Simulation summary

Formula; Symmetry; Method; Remark; Result
Sn3Si2C3; Fmm2, no. 42; OFR2; -; DOS within ~0.2 eV of E_F 0.552 states/eV per atom
face-centered cubic Pt(100) on top of tetragonal KN3(112); -; r²SCAN+rVV10; this method failed a lab check: work of separation; work of separation (WoS) 0.80 J/m2
Ti6MoFe5; Cmmm, no. 65; r2SCAN; -; "average volume of titanium atoms by Bader partitioning 10.2 Å3; average volume of molybdenum atoms by Bader partitioning 20.0 Å3; average volume of iron atoms by Bader partitioning 16.9 Å3"
non-crystalline Cu14P18Zr68; -; r2SCAN; a learned potential made the glass; density 6.48 g/cc